Crystal	Symmetry	System	Functional	Result
monoclinic Mg17CoAl11	Cm	-	r2SCAN	energy above hull 46 meV/atom; cohesive energy 2.55 eV/atom; states at Fermi level 0.34 per eV per atom; unenhanced Sommerfeld coefficient 23.2 mJ/(mol K²); density 2.29 g/cm³
Nb4FeP	P4/nbm	double counting: fixed, bands: pbesol, kelvin: 600	PBEsol+DMFT at 600 K with a fixed double counting	magnetic ions' share of the states at the poorer edge of the gap by DMFT, taken as 0 if there is no gap or a wide band sets it 0.00 %; electronic heat capacity coefficient by DMFT 10.92 mJ/(mol K²)